DFT results

Ag₂BaBS₄ [I4̄2m, No. 121] by r²SCAN -> elastic constant (C11) 109 GPa, elastic constant (C12) 63.3 GPa, elastic constant (C13) 43.9 GPa, elastic constant (C33) 71.9 GPa, elastic constant (C44) 23.0 GPa
CaFeVP₄O₁₄ [P1, No. 1] by r2SCAN+U -> elastic constant (C24) 6.3 GPa, elastic constant (C25) 1.2 GPa, elastic constant (C26) 11.3 GPa, elastic constant (C34) 1.1 GPa, elastic constant (C35) 5.6 GPa, elastic constant (C36) 24.0 GPa
K2MoO3S [C2/m] by r²SCAN -> elastic constant (C11) 47.9 GPa, elastic constant (C12) 16.4 GPa, elastic constant (C13) 18.8 GPa, elastic constant (C22) 51.0 GPa, elastic constant (C23) 11.8 GPa, elastic constant (C33) 47.2 GPa
AuLa₃Te₂ [C2/m, No. 12] by r2SCAN+rVV10 -> elastic constant (C11) 83.3 GPa, elastic constant (C12) 45.0 GPa, elastic constant (C13) 48.1 GPa, elastic constant (C22) 79.9 GPa, elastic constant (C23) 47.2 GPa, elastic constant (C33) 81.4 GPa
YCoPdSi2 [I-4m2] by r²SCAN -> elastic constant (C11) 232 GPa, elastic constant (C12) 71.5 GPa, elastic constant (C13) 97.3 GPa, elastic constant (C33) 243 GPa, elastic constant (C44) 91.8 GPa, elastic constant (C66) 79.9 GPa
Sc₅O₇ [C2/m, No. 12] by r²SCAN -> elastic constant (C44) 41.4 GPa, elastic constant (C55) 114 GPa, elastic constant (C66) 118 GPa, elastic constant (C15) -11.1 GPa, elastic constant (C25) 0.0 GPa, elastic constant (C35) 8.7 GPa
Li(NH3)B3H8 [Cc] by r2SCAN+rVV10 -> elastic constant (C46) 1.4 GPa
Na2Mn2S3 [C2/c] by r²SCAN -> elastic constant (C11) 56.2 GPa, elastic constant (C12) 29.4 GPa, elastic constant (C13) 21.4 GPa, elastic constant (C22) 84.1 GPa, elastic constant (C23) 33.5 GPa, elastic constant (C33) 56.7 GPa
GaMn₃Nb₂ [C2, No. 5] by r²SCAN -> elastic constant (C46) -3.7 GPa
ZrHfY₂As₄ [P2/m, No. 10] by r²SCAN -> elastic constant (C44) 88.0 GPa, elastic constant (C55) 87.7 GPa, elastic constant (C66) 66.9 GPa, elastic constant (C15) -30.1 GPa, elastic constant (C25) 29.9 GPa, elastic constant (C35) -0.2 GPa
AlRu₄Ti₅ [P4/mmm, No. 123] by r²SCAN -> elastic constant (C11) 376 GPa, elastic constant (C12) 110 GPa, elastic constant (C13) 138 GPa, elastic constant (C33) 270 GPa, elastic constant (C44) 98.7 GPa, elastic constant (C66) 99.6 GPa
Ni₅Co₂Mn [Fmm2, No. 42] by r²SCAN -> elastic constant (C44) 71.8 GPa, elastic constant (C55) 55.6 GPa, elastic constant (C66) 69.0 GPa